{"formula": "GdSmO2Cl2", "sg": "P4mm, No. 99", "xc": "r²SCAN", "remark": "4f levels left out", "energy above the convex hull [meV per atom]": 0.0, "density ρ [g/cc]": 6.44, "net magnetisation (Sm-4f moments not included) [μB per formula unit]": 0.00}
{"formula": "K2UO4 (potassium uranate)", "sg": "I4/mmm, No. 139", "case": "point defect V_O, site 4e at 0 0 0.15, in the growth that favours it most", "xc": "r2SCAN with HSE06 band edges", "remark": "further charges may be stable", "defect formation energy at the valence band maximum (q = +2) [eV]": -3.44, "defect formation energy at the valence band maximum (q = +1) [eV]": -1.54, "defect formation energy at the valence band maximum (q = 0) [eV]": 1.28}